Calculated properties

Within PBEsol+DMFT, CuIn4O7 (space group C2/m, #12) is found to have a Sommerfeld coefficient γ of 4.24 mJ/(mol K²).